DFT results

When FeO3 (space group C2/m) is calculated with r²SCAN+U, the weak ferromagnetic magnetization μ_0M is 30.8 mT.